DFT results

At the r2SCAN+rVV10 level, hexagonal Cr2AlC(0001)/cubic ScAl3(111) shows a work of separation of 4.73 J/m², a shortest distance across of 2.64 Å and a contact potential of 0.316 eV.
At the r2SCAN+rVV10 level, tetragonal Ti5Se4(110)/rhombohedral Bi(0001) shows a work of separation of 0.550 J/m², a shortest distance across of 3.06 Å and a contact potential of -0.577 eV.
According to r2SCAN+rVV10, fcc Al(100)/cubic HfN(100) has a work of separation of 1.86 J/m², a shortest distance across of 2.23 Å and a contact potential of 2.28 eV.
According to r2SCAN+rVV10, P21/c Mg3P2O8(011) on I-42d CuGaS2(110) has a work of separation of 0.522 J/m², a shortest distance across of 1.93 Å and an interface dipole of -0.467 eV.
At the r2SCAN+rVV10 level, hexagonal CrSb(10-10)/orthorhombic BaCu2Se2(100) (remark: this method failed a lab check: work of separation) shows a work of separation of 1.38 J/m².
At the r2SCAN+rVV10 level, hexagonal Mg(0001)/rutile IrO2(110), coincidence cell 3 shows a work of separation of 3.42 J/m², a shortest distance across of 1.88 Å and a contact potential of -2.23 eV.
According to r2SCAN+rVV10, cubic YPt3(100)/bcc Mo(100) has a work of separation of 4.73 J/m² and a shortest distance across of 2.51 Å.
At the r2SCAN+rVV10 level, the Cd(0001)/NiGe(011) interface shows a work of separation of 1.38 J/m², a work of adhesion (at most twice the metal's surface energy) of 0.92 J/m², a contact angle of 0 degrees and a spacing of 2.02 Å.